Computed values

## SnCdO2 in P4mm
PBE+D3(BJ) results
cell volume V: 68.11 Å³
number of formula units Z: 1

## Mg2Pb3S3Se2 in R-3m
hybrid DFT (HSE06) results
cell volume V (hexagonal axes): 720.8 Å³
number of formula units Z: 3
volume per atom: 24.03 Å³